First-principles data

formula & symmetry & functional & result \\
\hline
tetragonal La2Ni3IrGa4 & P-4m2 & DFT (r2SCAN) & minimum Ni–Ga interatomic distance 2.44 Å; minimum Ir–Ga interatomic distance 2.47 Å; minimum La–Ga interatomic distance 3.20 Å \\
monoclinic C14H14Cl2N2O4 & P2_1 & r²SCAN+rVV10 & minimum H–N interatomic distance 1.02 Å; minimum C–H interatomic distance 1.08 Å; minimum C–O interatomic distance 1.21 Å; nearest-neighbour C–C distance 1.39 Å; minimum C–Cl interatomic distance 1.77 Å \\
rhombohedral HfZn3 & R-3m & DFT (r2SCAN) & nearest-neighbour Zn–Zn distance 2.71 Å; minimum Hf–Zn interatomic distance 2.77 Å \\
hexagonal lutetium trihydride & - & DFT (r2SCAN) & minimum Lu–H interatomic distance 2.06 Å; nearest-neighbour H–H distance 2.08 Å \\
monoclinic Pd8PtAs2 & C2/m & DFT (r2SCAN) & minimum Pd–As interatomic distance 2.40 Å; minimum Pd–Pt interatomic distance 2.68 Å \\
tetragonal Sc3IrGa2 & P4/mmm & DFT (r2SCAN) & minimum Sc–Ir interatomic distance 2.80 Å; minimum Sc–Ga interatomic distance 2.89 Å \\
triclinic Fe3VSb2(PO4)6 & P1 & r²SCAN+U & minimum P–O interatomic distance 1.50 Å; minimum Fe–O interatomic distance 1.88 Å; minimum V–O interatomic distance 1.98 Å; minimum Sb–O interatomic distance 2.06 Å \\
monoclinic Ag3Cd2PuO6 & C2/m & r²SCAN+U & minimum Ag–O interatomic distance 2.06 Å; minimum Pu–O interatomic distance 2.16 Å; minimum Cd–O interatomic distance 2.31 Å \\
orthorhombic Ca4Ni3Ga & Pmm2 & DFT (r2SCAN) & nearest-neighbour Ni–Ni distance 2.25 Å; minimum Ni–Ga interatomic distance 2.33 Å; minimum Ca–Ni interatomic distance 2.85 Å; minimum Ca–Ga interatomic distance 3.05 Å \\
rhombohedral NaLi2AsBr6 & R3 & r²SCAN+rVV10 & minimum As–Br interatomic distance 2.61 Å; minimum Li–Br interatomic distance 2.63 Å; minimum Na–Br interatomic distance 2.86 Å \\
AgSb2Te4 & R-3m & r²SCAN+rVV10 & minimum Ag–Te interatomic distance 2.94 Å; minimum Sb–Te interatomic distance 3.00 Å \\
rhombohedral Ti12Nb6Ir & R-3 & DFT (r2SCAN) & minimum Ti–Nb interatomic distance 2.73 Å; nearest-neighbour Ti–Ti distance 2.74 Å; minimum Nb–Ir interatomic distance 2.75 Å \\
tetragonal RbTl2ZnCl5 & I4/mcm & r²SCAN+rVV10 & minimum Zn–Cl interatomic distance 2.26 Å; minimum Tl–Cl interatomic distance 3.14 Å; minimum Rb–Cl interatomic distance 3.45 Å \\
monoclinic Sr5IrAg & C2/c & DFT (r2SCAN) & minimum Sr–Ir interatomic distance 2.89 Å; minimum Sr–Ag interatomic distance 3.19 Å \\
Hf4Co4Si7 & I4/mmm & DFT (r2SCAN) & minimum Co–Si interatomic distance 2.34 Å; nearest-neighbour Si–Si distance 2.35 Å; minimum Hf–Si interatomic distance 2.70 Å \\
cubic FeRh12B6 & Im-3 & DFT (r2SCAN) & nearest-neighbour B–B distance 1.81 Å; minimum Rh–B interatomic distance 2.10 Å; minimum Fe–Rh interatomic distance 2.70 Å \\